First-principles data

compound & space group & experimental value & method & 50 K vibrational entropy [J/(mol K)] & 100 K vibrational entropy [J/(mol K)] & 200 K vibrational entropy [J/(mol K)] & 298 K vibrational entropy [J/(mol K)] & 600 K vibrational entropy [J/(mol K)] & 1000 K vibrational entropy [J/(mol K)] \\
\hline
InYBaO$_{4}$ & P2$_{1}$/c, no. 14 & - & r²SCAN & 15.4 & 50.4 & 120.4 & 175.0 & 285.6 & 372.4 \\
Y2SiO4(CO3) & P-1 & - & r²SCAN & 8 & 37 & 110 & 174 & 321 & 448 \\
defect chalcopyrite mercury thiogallate (HgGa2S4) & - & - & r²SCAN & 35.0 & 83.3 & 164.5 & 224.7 & 339.5 & 427.7 \\
Cu$_{2}$Bi$_{2}$YO$_{4}$Se$_{2}$ & I4/mmm, no. 139 & - & r²SCAN+rVV10 & 38 & 112 & 238 & 329 & 507 & 645 \\
ordered MgTe$_{0.75}$Se$_{0.25}$ & R3m, no. 160 & - & r²SCAN+rVV10 & 12.8 & 29.4 & 55.6 & 73.6 & 107.2 & 132.4 \\
TaSmNaKO$_{5}$ & P4/nmm, no. 129 & - & r²SCAN & 20.7 & 65.7 & 150.3 & 216.9 & 355.5 & 466.2 \\
YAsSe & Pnma, no. 62 & - & r²SCAN & 9.3 & 35.7 & 78.0 & 105.9 & 156.9 & 195.0 \\
Ba7Pd(BO3)6 & R-3 & - & r²SCAN & 77 & 224 & 483 & 688 & 1126 & 1501 \\
Ga$_{2}$BaGe$_{2}$O$_{8}$ & P2$_{1}$/c, no. 14 & - & r²SCAN & 27 & 86 & 191 & 278 & 467 & 623 \\
BeZnS$_{2}$ & Cm, no. 8 & - & r²SCAN & 5.6 & 22.0 & 58.0 & 88.0 & 150.4 & 199.6 \\
Al$_{3}$Sr$_{3}$N$_{5}$ & P$\bar{1}$, no. 2 & - & r²SCAN & 15 & 55 & 138 & 210 & 372 & 505 \\
Ti$_{2}$CrAl$_{2}$CuS$_{8}$ & Cm, no. 8 & - & r²SCAN & 17 & 80 & 223 & 336 & 563 & 738 \\
WCu$_{2}$O$_{4}$ & P$\bar{1}$, no. 2 & - & r²SCAN & 21.0 & 58.8 & 122.5 & 172.2 & 277.2 & 361.9 \\
BaSb$_{2}$B$_{4}$O$_{12}$ & C2/c, no. 15 & - & r²SCAN & 25 & 78 & 194 & 296 & 538 & 752 \\
Cs2Se & Pnma & - & r²SCAN+rVV10 & 47.7 & 91.5 & 141.0 & 170.4 & 222.6 & 260.7 \\
BiSr$_{3}$NaO$_{6}$ & R$\bar{3}$c, no. 167 & - & r²SCAN & 21 & 78 & 191 & 278 & 454 & 591 \\
AuTa$_{5}$S & F$\bar{4}$3m, no. 216 & - & r²SCAN & 28.0 & 90.3 & 186.9 & 250.6 & 368.9 & 457.8 \\
ordered Hg$_{0.5}$Zn$_{0.5}$Te & Pmn2$_{1}$, no. 31 & - & r²SCAN+rVV10 & 22.8 & 46.0 & 76.6 & 95.6 & 130.0 & 155.4 \\
RuSr$_{3}$LiO$_{6}$ & R$\bar{3}$c, no. 167 & - & r²SCAN & 14 & 63 & 166 & 250 & 421 & 557 \\
bromine monochloride (BrCl) & Cmcm, no. 63 & - & r²SCAN+rVV10 & 16.2 & 36.2 & 64.6 & 83.2 & 117.2 & 142.4 \\
clinopyroxene NiCaGe$_{2}$O$_{6}$ & - & - & r²SCAN+U & 9 & 40 & 117 & 184 & 330 & 451 \\
α-niobium dioxide (NbO2) & I4$_{1}$/a, no. 88 & standard entropy = 54.55 J/(mol K) (298 K) & r²SCAN & 2.4 & 11.4 & 34.5 & 54.9 & 99.9 & 136.2 \\
SrBa$_{2}$SeO$_{6}$ & Fm$\bar{3}$m, no. 225 & - & r²SCAN & 24 & 77 & 169 & 242 & 396 & 518 \\
Ca6Se5S & C2/m & - & r²SCAN+rVV10 & 32 & 126 & 288 & 398 & 601 & 754 \\
Mo$_{2}$Rb$_{3}$Cl$_{9}$ & P6$_{3}$/mmc, no. 194 & - & r²SCAN+U+rVV10 & 101 & 235 & 428 & 556 & 792 & 970 \\
KAsO2 & Pbcm & - & r²SCAN & 12.8 & 38.0 & 79.2 & 110.0 & 172.0 & 220.8 \\
orthorhombic ZnGeN2 & Pna21 & - & r²SCAN & 2.8 & 14.8 & 42.8 & 67.6 & 124.4 & 172.4 \\
SrSi$_{6}$N$_{8}$ & Imm2, no. 44 & - & r²SCAN & 12 & 40 & 112 & 184 & 374 & 544 \\
K$_{2}$Co(HPO$_{3}$)$_{2}$·2H$_{2}$O & C2/m, no. 12 & - & r²SCAN+U & 34 & 104 & 232 & 332 & 557 & 754 \\
Sn$_{3}$In$_{4}$O$_{12}$ & P1, no. 1 & - & r²SCAN & 27 & 97 & 249 & 382 & 669 & 899 \\
CdGa4Sb4Se & R3m & - & r²SCAN+rVV10 & 66 & 159 & 299 & 392 & 562 & 688 \\
Mg4Se3S & R3m & - & r²SCAN+rVV10 & 29.6 & 81.6 & 176.0 & 244.8 & 376.8 & 476.8 \\